Calculated properties

| Formula | Space group | Functional | σ_abs/V for a small spherical nanoparticle in water at λ = 400–700 nm [μm²/μm³] | σ_abs/V for a small spherical nanoparticle in water at λ = 700–1350 nm [μm²/μm³] |
|---|---|---|---|---|
| MgCu4In | F-43m, cubic | r2SCAN meta-GGA | 14 | 6.2 |
| ZrRhPd | Cmmm | r2SCAN meta-GGA | 8.8 | 3.3 |